Simulation summary

Q: What does DFT-r2SCAN give for BaIr3O6 (space group C2/m)?
A: The conventional cell volume (Z = 2) is 305.4 Å³ and the volume per atom is 15.27 Å³.